Simulation summary

Na2YbMoO4(PO4) (Ibca) was studied in r²SCAN, where its volume of the unit cell equals 1463 Å³ and its number of formula units Z equals 8.
Y3Co7Pt2 (R-3m) was studied in SevenNet-0 (machine-learned potential), where its cell volume (hexagonal axes, Z = 3) equals 543.5 Å³.
ZrFeIrIn (F-43m) was studied in PBEsol, where its unit cell volume (16 atoms) equals 254.1 Å³.
ScGa3N4 (Pmn2_1) was studied in r²SCAN, where its volume of the unit cell equals 914.4 Å³ and its number of formula units Z equals 10.
Ti2ZnSn (C2/m) was studied in PBEsol, where its cell volume (8 atoms) equals 133.0 Å³.
Within r²SCAN, MoRh2Ir (Ama2) is found to have a cell volume V (16 atoms) of 225.9 Å³.
NbCl2I2 (Immm) was studied in PET-OMat-S+D3(BJ) (machine-learned potential), where its unit cell volume (20 atoms) equals 598.0 Å³.
Sc3IrZn2 (P4/mmm) was studied in PBEsol, where its volume of the conventional unit cell equals 104.3 Å³, its number of atoms in the cell equals 6 and its volume per atom equals 17.39 Å³.